## monoclinic Ba6P2ON (space group C2/m)
r2SCAN+rVV10 results
total magnetic moment per atom: 0.00 Bohr magnetons per atom

## tetragonal Cs5AuPoO2 (space group P4/mmm)
r2SCAN+rVV10 shifted to the HSE06 gap results
refractive index perpendicular to the c axis at 589 nm: 1.99
nc(589 nm): 2.14

## film of BaHBr(101) on AlAs(110)
r2SCAN+rVV10 results
interface separation energy: 0.724 J/m^2
minimum atom–atom distance between film and substrate: 1.72 Å
interface dipole barrier: -1.46 eV

## tetragonal lanthanum palladium indium silicide (La2Pd3InSi4) (space group P-4m2)
r2SCAN results
interband contribution to ε2 at 0.5 eV: 46
interband contribution to ε2 at 0.75 eV: 24
interband contribution to ε2 at 1 eV: 18
interband contribution to ε2 at 1.25 eV: 18
interband contribution to ε2 at 1.5 eV: 18
interband contribution to ε2 at 2 eV: 16

## tetragonal intermetallic Nb5Mn3(100) (space group P4/mmm), terminated by half a layer of Nb2Mn2, with Nb3Mn beneath
r2SCAN results
scalar surface stress ½ Tr f (positive if tensile): 2.6 N/m

## MgZrIrNi (space group F-43m)
PBEsol results
lowest ω_opt(Γ) (< 0 if imaginary): 133.9 cm^-1

## monoclinic LiCu2TaSe2S2 (space group P2)
WC results
formation energy: -0.70 eV atom⁻¹

## rhombohedral zirconium tantalum telluride (Zr3TaTe8) (space group R-3m)
r2SCAN+rVV10 results
centre of gravity of the occupied Te 5p states with respect to the Fermi energy: -2.86 eV

## zinc blende CoO
GW (G₀W₀@r2SCAN) results
theoretical min. direct gap: 1.10 eV
theoretical energy gap including spin-orbit interaction: 1.05 eV
quasiparticle residue at the top of the valence band: 0.62
quasiparticle weight at the conduction band minimum: 0.78

## angelellite (Fe4O3(AsO4)2) (space group P-1)
r2SCAN+U results
mh* (13° from b): 3.6 mₑ
hole effective mass mh* at 21° from the (100) normal: 6.8 mₑ
hole effective mass at 25 degrees from the crystallographic c direction: 8.9 mₑ

## tetragonal cesium tin fluoride (Cs3SnF7) (space group P4/mbm), 119Sn nuclear gamma resonance (NGR) spectrum
r2SCAN results
Sn isomer shift relative to CaSnO3 or SnO2: -0.24 mm/s
QS(Sn): -0.14 mm/s
Sn-site Vzz: 1.70 ×10²¹ V/m²
asymmetry parameter of the electric field gradient at Sn: 0.37

## tetragonal intermetallic Ta2RuPtSn2 (space group I-42d), nitrogen dopant on a tin site
r2SCAN with HSE06 band edges results
(+/0) CTL above the VBM: 0.24 eV
(+/0) CTL below the CBM: 1.21 eV
(0/-) CTL above the VBM: 0.39 eV
(0/-) CTL below the CBM: 1.06 eV
(-/2-) CTL above the VBM: 0.90 eV
(-/2-) CTL below the CBM: 0.55 eV